Ga$_{2}$S$_{3}$ in R$\bar{3}$m, rhombohedral by HSE06 => complexity factor of the holes in HSE06 13.6, hole mass in HSE06, in the lightest direction 0.31 mₑ, hole mass in HSE06, in the heaviest direction 2.86 mₑ, least vertical distance from the holes' band to the next, near its edge, in HSE06 0.11 eV, assured complexity factor of the holes in HSE06 10.4, assured density-of-states mass of the holes in HSE06 3.25 mₑ